Calculated properties

Cl4 H2 Zn3 (No. 43)
functional: r2SCAN
volume of the unit cell (Z = 8): 1714 Å³

MgLa2SiO6 (R-3)
functional: MACE-MPA-0 (machine-learned potential)
volume of the unit cell (hexagonal axes): 339.3 Å³
number of atoms in the cell: 30

Ca2 Ni1 O6 Pd1 (No. 12)
functional: r2SCAN
volume of the unit cell (20 atoms): 211.6 Å³

Al1 Cu1 Se4 Zn2 (No. 82)
functional: r2SCAN
volume of the unit cell: 354.6 Å³
number of formula units Z: 2

F8 H6 Mg1 (No. 147)
functional: r2SCAN+rVV10
volume of the unit cell: 144.5 Å³
number of formula units Z: 1
volume per atom: 9.630 Å³

CsPbNiF6 (P312)
functional: r2SCAN+U
volume of the unit cell: 183.8 Å³
number of formula units Z: 1

Mg2Ir5GaB2 (P4/mbm)
functional: r2SCAN
volume of the unit cell (Z = 2): 258.4 Å³
volume per atom: 12.92 Å³

ScSe (P63/mmc)
functional: PBEsol
volume of the unit cell: 157.3 Å³
number of atoms in the cell: 8

C11H9N5OS (No. 2)
functional: r2SCAN+rVV10
volume of the unit cell: 553.5 Å³
number of formula units Z: 2

Ge5 Se8 Sn3 (No. 1)
functional: r2SCAN+rVV10
volume of the unit cell (16 atoms): 401.6 Å³

TlSe-type InGaTe2
functional: PET-OMat-S (machine-learned potential)
volume of the unit cell: 501.7 Å³
number of formula units Z: 4
volume per atom: 31.36 Å³

Ta2O3 (C2/c)
functional: PBEsol
volume of the unit cell: 222.9 Å³
number of formula units Z: 4

La2HfN2Te2 (P-6m2)
functional: PBE
volume of the unit cell (7 atoms): 163.2 Å³

Al2 Te4 Zn1 (No. 111)
functional: LDA
volume of the unit cell: 201.0 Å³
number of formula units Z: 1

Co2 Mg6 Ni3 Rh1 (No. 71)
functional: SevenNet-l3i5 (machine-learned potential)
volume of the unit cell (24 atoms): 342.6 Å³

Ge1 Ti1 (No. 194)
functional: PBE
volume of the unit cell: 86.68 Å³
number of formula units Z: 2

ZrBi3 (Cmcm)
functional: r2SCAN+rVV10
volume of the unit cell: 444.5 Å³
number of formula units Z: 4
volume per atom: 27.78 Å³

Ag6Mo10O33 (P-1)
functional: HSE06
remark: it relaxed far from the starting structure
volume of the unit cell (Z = 1): 705.6 Å³
volume per atom: 14.40 Å³

Ge3 Mn4 Si1 (No. 146)
functional: r2SCAN
remark: doubtful
volume of the unit cell (hexagonal axes, 24 atoms): 315.4 Å³

B1 Mo1 (No. 62)
functional: r2SCAN
volume of the unit cell (8 atoms): 82.72 Å³

Br3 I5 O2 W2 (No. 1)
functional: r2SCAN+rVV10
volume of the unit cell: 352.9 Å³
number of formula units Z: 1

Rh2 Sn1 Ti1 (No. 139)
functional: r2SCAN
volume of the unit cell: 124.1 Å³
number of formula units Z: 2

N2 Sr1 (No. 139)
functional: r2SCAN
volume of the unit cell: 91.28 Å³
number of formula units Z: 2

Al1 C2 Ge1 Sc4 (No. 187)
functional: PBE
volume of the unit cell (Z = 1): 138.3 Å³